DFT results

Pd$_{6}$Ge$_{2}$Sb in P-62m was studied in r²SCAN, where its Pd 4d PDOS per atom integrated over occupied states equals 9.3, its normalized first moment of the occupied Pd 4d projected density of states about E$_{F}$ equals -3.43 eV, its Ge 4s PDOS per atom integrated over occupied states equals 1.5, its normalized first moment of the occupied Ge 4s projected density of states about E$_{F}$ equals -9.24 eV, its Ge 4p PDOS per atom integrated over occupied states equals 2.7 and its normalized first moment of the occupied Ge 4p projected density of states about E$_{F}$ equals -4.21 eV.